YBi2InO6 (P21/c) by DFT (r2SCAN) → second-order elastic constant C44 61.6 GPa, second-order elastic constant C55 71.9 GPa, second-order elastic constant C66 51.6 GPa, second-order elastic constant C15 -2.1 GPa, second-order elastic constant C25 -5.7 GPa, second-order elastic constant C35 8.3 GPa
BaYF5 (P4/mmm, tetragonal) by DFT (r2SCAN) → second-order elastic constant C11 188 GPa, second-order elastic constant C12 66.8 GPa, second-order elastic constant C13 59.0 GPa, second-order elastic constant C33 129 GPa, second-order elastic constant C44 46.9 GPa, second-order elastic constant C66 53.5 GPa
Co2Sn3Te3 (R-3) by DFT (r2SCAN) → second-order elastic constant C11 150 GPa, second-order elastic constant C12 38.1 GPa, second-order elastic constant C13 48.9 GPa, second-order elastic constant C33 145 GPa, second-order elastic constant C44 63.4 GPa, second-order elastic constant C14 11.6 GPa
LiLa(CN2)2 (P21/m) by DFT (r2SCAN) → second-order elastic constant C11 117 GPa, second-order elastic constant C12 62.7 GPa, second-order elastic constant C13 46.2 GPa, second-order elastic constant C22 127 GPa, second-order elastic constant C23 55.5 GPa, second-order elastic constant C33 172 GPa
SrCuO2(O2) (P-1, triclinic) by DFT (r2SCAN) → second-order elastic constant C44 25.4 GPa, second-order elastic constant C55 35.7 GPa, second-order elastic constant C66 38.1 GPa, second-order elastic constant C14 3.5 GPa, second-order elastic constant C15 1.8 GPa, second-order elastic constant C16 10.7 GPa
La6AsSe3S2 (C2/m) by r²SCAN+rVV10 → second-order elastic constant C44 81.4 GPa, second-order elastic constant C55 33.8 GPa, second-order elastic constant C66 27.2 GPa, second-order elastic constant C15 25.0 GPa, second-order elastic constant C25 -13.3 GPa, second-order elastic constant C35 -11.3 GPa
Co2RhGa4 (I4/mmm) by DFT (r2SCAN) → second-order elastic constant C11 215 GPa, second-order elastic constant C12 132 GPa, second-order elastic constant C13 120 GPa, second-order elastic constant C33 210 GPa, second-order elastic constant C44 98.4 GPa, second-order elastic constant C66 99.7 GPa
Ni9Ge2Si (P4/mmm, tetragonal) by DFT (r2SCAN) → second-order elastic constant C11 325 GPa, second-order elastic constant C12 172 GPa, second-order elastic constant C13 172 GPa, second-order elastic constant C33 323 GPa, second-order elastic constant C44 128 GPa, second-order elastic constant C66 129 GPa
Mg5Te4S (P3m1) by r²SCAN+rVV10 → second-order elastic constant C11 59.7 GPa, second-order elastic constant C12 33.1 GPa, second-order elastic constant C13 29.0 GPa, second-order elastic constant C33 66.2 GPa, second-order elastic constant C44 11.5 GPa, second-order elastic constant C14 -0.5 GPa
HfZr2IrCu2Al3 (Amm2) by DFT (r2SCAN) → second-order elastic constant C44 71.9 GPa, second-order elastic constant C55 103 GPa, second-order elastic constant C66 107 GPa
La5Pt4Au (Immm, orthorhombic) by DFT (r2SCAN) → second-order elastic constant C11 113 GPa, second-order elastic constant C12 43.8 GPa, second-order elastic constant C13 69.4 GPa, second-order elastic constant C22 135 GPa, second-order elastic constant C23 43.7 GPa, second-order elastic constant C33 111 GPa
Ca3Cu2Al4 (C2/m, monoclinic) by DFT (r2SCAN) → second-order elastic constant C46 -1.4 GPa
Y4AsS3 (Pm-3m, cubic) by DFT (r2SCAN) → second-order elastic constant C11 228 GPa, second-order elastic constant C12 27.8 GPa, second-order elastic constant C44 36.8 GPa
SrMgAgAu (R3m, rhombohedral) by DFT (r2SCAN) → second-order elastic constant C11 88.8 GPa, second-order elastic constant C12 40.8 GPa, second-order elastic constant C13 25.2 GPa, second-order elastic constant C33 53.8 GPa, second-order elastic constant C44 17.7 GPa, second-order elastic constant C14 1.4 GPa
C14H14N2O (P-1, triclinic) by r²SCAN+rVV10 → second-order elastic constant C24 -2.1 GPa, second-order elastic constant C25 -0.3 GPa, second-order elastic constant C26 -9.2 GPa, second-order elastic constant C34 1.2 GPa, second-order elastic constant C35 -0.8 GPa, second-order elastic constant C36 -1.4 GPa
SrY3Fe4O12 (Pm, monoclinic) by r²SCAN+U → second-order elastic constant C11 294 GPa, second-order elastic constant C12 123 GPa, second-order elastic constant C13 138 GPa, second-order elastic constant C22 305 GPa, second-order elastic constant C23 122 GPa, second-order elastic constant C33 275 GPa